{"formula": "α-silver gallate", "sg": "R-3m, No. 166", "xc": "PBE0", "cell volume V (hexagonal axes, 12 atoms) [Å³]": 144.2}